First-principles data

HgFe2Cl8 (C2/m) was studied in r²SCAN+U+rVV10, where its hull distance equals 71 meV per atom, its mass density equals 3.37 g/cm³ and its spin-orbit-corrected formation energy per atom equals -0.902 eV atom⁻¹.
Ba2CuWO6 (C2) was studied in r²SCAN+U, where its magnitude of m_s(Cu) with SOC equals 0.68 μB.